compound, space group, method, result
AgV₃O₈, P3̄m1, r2SCAN, "effective hole mass parallel to the ab plane 9.3 m_0; m*h,∥c 10 m_0"
Rb₂Pb₂Te₂S, C2/m, r2SCAN+rVV10, mh* (15° from a*) 0.30 m_0; hole effective mass along the b axis 0.77 m_0; valence-band hole effective mass at an angle of 15° to c 2.8 m_0
Ca₂WO₅, Pnma, r2SCAN, "hole effective mass along the b axis 1.1 m_0; m*h,a 6.5 m_0; m*h,∥c 24 m_0"
K2H2S, I4/mmm, r2SCAN, "effective hole mass parallel to the ab plane 6.0 m_0; m*h,∥c 2.4 m_0"